{"compound": "KV3O6(SeO3)2", "space_group": "P63", "method": "r2SCAN", "formation energy [eV per atom]": -1.94}
{"compound": "SnPtS2Se2", "space_group": "P-3m1", "system": "-2% biaxial strain in the (0001) plane", "method": "r2SCAN+rVV10", "calculated VBM–CBM gap [eV]": 0.55}
{"compound": "calcium copper nitride CaCuN", "space_group": "P4_2/mmc", "system": "at 600 K", "method": "r2SCAN", "median group speed of heat-carrying modes in the direction of best heat conduction [km s⁻¹]": 2.7, "median τ_ph (heat carriers, highest-κ direction) [ps]": 1.9}
{"compound": "CsTcF5", "space_group": "Pmc21", "method": "r2SCAN", "convex hull distance ΔE_hull [meV atom⁻¹]": 0.0, "energy of cohesion [eV per atom]": 4.35, "crystallographic density D_x [g/cm^3]": 4.16}